First-principles data

orthorhombic Cu1 Ga2 Sc1 [Cmcm, #63] by r²SCAN -> interband imaginary permittivity ε″ at 0.5 eV 42, interband imaginary permittivity ε″ at 0.75 eV 30, interband imaginary permittivity ε″ at 1 eV 25, interband imaginary permittivity ε″ at 1.25 eV 23, interband imaginary permittivity ε″ at 1.5 eV 19, interband imaginary permittivity ε″ at 2 eV 19
monoclinic Br4 In1 Mn1 Na1 [P2₁/m, #11] by r²SCAN+U+rVV10 shifted to the HSE06 gap -> direct absorption onset at α = 1 μm⁻¹ 3.99 eV, computed E_onset − E_g 0.19 eV, direct absorption onset at α = 10 μm⁻¹ 4.20 eV, direct-transition absorption coefficient α(589 nm) 0.00 per μm, ideal solar cell efficiency for a 0.5 μm thick absorber with direct absorption only 0.0 %
double perovskite Ca₂InTaO₆, at 600 kelvin by r²SCAN -> phononic part of the thermal conductivity for heat flow along the crystallographic a axis 2.8 W m-1 K-1, LTC along the b-axis 2.6 W m-1 K-1, phonon thermal conductivity parallel to c 2.9 W m-1 K-1
monoclinic Au2 Cu1 Ge1 Mg4 [C2/m, #12] by PET-OMat-S (machine-learned potential) -> average volume per atom 17.7 Å3/atom